{"compound": "cubic Laves phase ZrIr2", "method": "MACE-MPA-0 (machine-learned potential)", "unit cell volume (24 atoms) [Å³]": 409.2}
{"compound": "orthorhombic KAu4Sn6", "space_group": "Fddd", "method": "DFT (r2SCAN)", "volume of the conventional unit cell (88 atoms) [Å³]": 2172}